Calculated properties

NaCaYCdF8 (I-4m2)
functional: r2SCAN meta-GGA
atomic volume: 13.2 Å^3/atom